Compound	Theory	Remark	Result
TaSb₂(101̄) deposited on ZrS₂(0001)	r2SCAN+rVV10	this method failed a lab check: work of separation	work of separation 0.28 J/m²
I4/mmm ZrH2(101) on F-43m AlAs(110)	r2SCAN+rVV10	this method failed a lab check: work of separation	work of separation 1.07 J/m²
MnSb₂Te₄ bilayer	r2SCAN+rVV10	this method failed a lab check: work of separation	work of separation 0.316 J/m²
Sb₂Se₃(100) deposited on ZnSnP₂(110)	r2SCAN+rVV10	-	work of separation 0.533 J/m²; shortest distance across 2.29 Å; interface dipole -0.370 eV
Na(110) deposited on RbCaF₃(110)	r2SCAN+rVV10	this method failed a lab check: work of separation	work of separation 0.424 J/m²
Fe(110) on HfO2(−111) (baddeleyite structure)	r2SCAN+rVV10	this method failed a lab check: a work of adhesion's change between two substrates	work of separation 1.69 J/m²; work of adhesion (at most twice the metal's surface energy) 1.69 J/m²; contact angle 114 degrees
TaN(112̄0) [P6̄m2] deposited on TlAlF₄(001)	r2SCAN+rVV10	this method failed a lab check: work of separation	work of separation 0.74 J/m²
Ag(001) on HfGeO4(001) (scheelite structure)	r2SCAN+rVV10	this method failed a lab check: a work of adhesion's change between two substrates	work of separation 0.600 J/m²; work of adhesion (at most twice the metal's surface energy) 0.602 J/m²; contact angle 122 degrees
P212121 BaGeO3(001) on Fm-3m PbS(100)	r2SCAN+rVV10	-	work of separation 0.47 J/m²; shortest distance across 2.52 Å; interface dipole -1.11 eV
Cr(111) deposited on Bi₂O₃(101̄)	r2SCAN+rVV10	this method failed a lab check: work of separation	work of separation 3.20 J/m²
SiSe₂(100) deposited on Ge₂Sb₂Te₅(0001)	r2SCAN+rVV10	-	work of separation 0.15 J/m²; shortest distance across 3.71 Å; interface dipole -0.08 eV
Ir₂P(111) deposited on V₃Sn(111)	r2SCAN+rVV10	-	work of separation 5.00 J/m²; shortest distance across 2.49 Å; contact potential 1.15 eV
Cm ScAl3N4(010) [wurtzite (11-20)] on P63/mmc MoS2(0001)	r2SCAN+rVV10	-	work of separation 0.440 J/m²; shortest distance across 2.86 Å; interface dipole -0.300 eV
Cs₂PtCl₆(111) deposited on hexagonal MoTe₂(0001)	r2SCAN+rVV10	-	work of separation 0.272 J/m²; shortest distance across 3.87 Å; interface dipole -0.216 eV
I41/amd Sn(100) on F-43m InP(110)	r2SCAN+rVV10	this method failed a lab check: work of separation	work of separation 0.785 J/m²
1T'-MoTe₂(001) deposited on HfGeO₄(112)	r2SCAN+rVV10	this method failed a lab check: work of separation	work of separation 0.472 J/m²
Nb₃Br₈ bilayer	r2SCAN+rVV10	-	work of separation 0.223 J/m²; shear stiffness 8.5 GPa/nm; gap between the layers' outermost nuclei 3.206 Å
Al(111) deposited on Cs₂ZrCl₆(111)	r2SCAN+rVV10	this method failed a lab check: work of separation	work of separation 0.268 J/m²
Pmc21 AlGaN2(100) [wurtzite (11-20)] on P63/mmc WS2(0001)	r2SCAN+rVV10	-	work of separation 0.36 J/m²; shortest distance across 2.98 Å; interface dipole 0.25 eV
PdCoO₂(0001) deposited on Pd₄Se(110)	r2SCAN+rVV10	-	work of separation 3.70 J/m²; shortest distance across 2.62 Å; contact potential -0.24 eV
Ba₂MgWO₆(110) deposited on CuInS₂(110)	r2SCAN+rVV10	-	work of separation 0.669 J/m²; shortest distance across 2.06 Å; interface dipole -0.997 eV
YScO₃(110) deposited on hexagonal MoS₂(0001)	r2SCAN+rVV10	-	work of separation 0.40 J/m²; shortest distance across 2.99 Å; interface dipole -0.37 eV
SrSnO₃(010) deposited on BaMg₂Bi₂(0001)	r2SCAN+rVV10	-	work of separation 2.16 J/m²; shortest distance across 1.98 Å
Y₄C₅(100) deposited on Ru(0001)	r2SCAN+rVV10	-	work of separation 2.31 J/m²; shortest distance across 1.92 Å; contact potential -1.63 eV